First-principles data

In$_2$Zr$_6$C$_5$ (space group R$\bar{3}$m, rhombohedral); r²SCAN; unit cell volume (hexagonal axes, 39 atoms) 610.4 Å³; volume per atom 15.65 Å³